First-principles data

compound	symmetry	theory	remark	result
C₁₅H₂₀N₄	C2/m, no. 12	r2SCAN+rVV10 shifted to the HSE06 gap	-	long-wavelength limit of the optical refractive index n∞ 1.72; electronic dielectric constant 2.95; n(589 nm) 1.74; long-wavelength birefringence 0.059; birefringence at a wavelength of 589 nm 0.059; Abbe no. 45
Ba₄SrIn₆	P6̄m2, no. 187	r²SCAN	metallic, and in good metals electrons carry most of the heat	K/μ 2.23; speed of sound (longitudinal) 2.87 km s⁻¹; transverse speed of sound 1.52 km s⁻¹; Debye-averaged speed of sound 1.70 km s⁻¹; ΘD 153 K; κL,min 0.30 W/m-K